DFT results

At the r2SCAN+rVV10 level, WTe2 (Pa-3) shows a cell volume (12 atoms) of 303.1 Å³. At the DFT (PBEsol) level, ReV (#221) shows a cell volume (Z = 1) of 27.15 Å³ and a volume per atom of 13.58 Å³. At the PET-OMat-S (machine-learned potential) level, ordered Zr0.75Ti0.25N (#166) shows a cell volume (hexagonal axes) of 276.4 Å³ and a number of atoms in the cell of 24. According to DFT-LDA, CuLa3GeSe7 (#173) has a cell volume of 579.1 Å³, a number of formula units Z of 2 and a volume per atom of 24.13 Å³. According to PET-OMat-S (machine-learned potential), Al4InAsSb4 (#160) has a cell volume (hexagonal axes) of 900.1 Å³ and a number of formula units Z of 3. At the DFT (PBEsol) level, ZnMg3O4 (#156) shows a cell volume of 95.10 Å³, a number of formula units Z of 1 and a volume per atom of 11.89 Å³. At the r2SCAN meta-GGA level, HfZnN2 (#6) shows a cell volume of 150.1 Å³ and a number of formula units Z of 3. At the PET-OMat-S (machine-learned potential) level, CoSc4 (#2) shows a cell volume (Z = 1) of 104.8 Å³ and a volume per atom of 20.96 Å³. At the HSE06 hybrid DFT level, hexagonal FeInO3 (remark: not the ground state) shows a cell volume of 118.3 Å³ and a number of formula units Z of 2. At the DFT-LDA level, NiAs-type CrSb shows a cell volume (Z = 2) of 73.89 Å³ and a volume per atom of 18.47 Å³. According to DFT (PBE), hcp Y (P63/mmc) has a cell volume of 66.08 Å³ and a number of atoms in the cell of 2. At the r2SCAN meta-GGA level, CdBeO2 (#122) shows a cell volume of 167.1 Å³ and a number of formula units Z of 4. At the DFT (PBEsol) level, Zr2Lu2O7 pyrochlore shows a cell volume (Z = 8) of 1108 Å³. At the PET-OMat-S (machine-learned potential) level, CdS (#194) shows a cell volume (Z = 2) of 84.72 Å³. At the MEAM (force field) level, L10 NiPt (P4/mmm) shows a cell volume of 25.99 Å³ and a number of formula units Z of 1. At the DFT (PBE) level, quadruple perovskite Ti4Cu3CaO12 shows a cell volume of 415.2 Å³ and a number of formula units Z of 2. According to PBEsol+SOC, RuB (P63/mmc) has a cell volume (4 atoms) of 39.79 Å³. According to DFT (PBEsol), CdHgZn3S5 (R3m) has a cell volume (hexagonal axes) of 642.3 Å³ and a number of atoms in the cell of 30. At the DFT (PBEsol) level, beta-RuTa shows a cell volume of 31.06 Å³ and a number of formula units Z of 1. At the r2SCAN meta-GGA level, Sc3BN (#156) shows a cell volume of 78.10 Å³, a number of atoms in the cell of 5 and a volume per atom of 15.62 Å³. According to DFT (PBEsol), Ni4Co2Fe (#8) has a cell volume of 146.9 Å³ and a number of formula units Z of 2. At the r2SCAN+rVV10 level, MnLaBaSe3 (#63) shows a cell volume of 680.2 Å³ and a number of formula units Z of 4. At the DFT-LDA level, hexagonal HfB2 shows a cell volume (3 atoms) of 28.53 Å³. According to r2SCAN meta-GGA, TcTiPb2O6 (#148) has a cell volume (hexagonal axes) of 372.6 Å³ and a number of formula units Z of 3.